{"compound": "Bi3Ga2In4", "space_group": "P-1, no. 2", "method": "r²SCAN+rVV10", "modulus of rigidity (G) [GPa]": 5.9, "E-modulus [GPa]": 16.8, "Poisson's ratio (μ)": 0.42, "mass density [g/cc]": 8.40, "B [GPa]": 33.1, "Ranganathan–Ostoja-Starzewski anisotropy index": 5.1}
{"compound": "ThGe(100) [Fm-3m]/In4Te3(010) [Pnnm] stack", "method": "r²SCAN+rVV10", "remark": "this method failed a lab check: work of separation", "work of interfacial separation [J/m²]": 0.58}
{"compound": "NbZrTe4", "space_group": "C2/m, no. 12", "method": "rVV10", "heat of formation [eV atom⁻¹]": -0.58}
{"compound": "spinel MgY2Se4", "system": "mobile electrons", "method": "r²SCAN with spin–orbit coupling", "Seebeck coefficient α for a doping density of 1e+18/cm³ at room temperature [μV K⁻¹]": -373, "Seebeck coefficient α for a doping density of 1e+19/cm³ at room temperature [μV K⁻¹]": -186, "Seebeck coefficient α for a doping density of 1e+20/cm³ at room temperature [μV K⁻¹]": -58}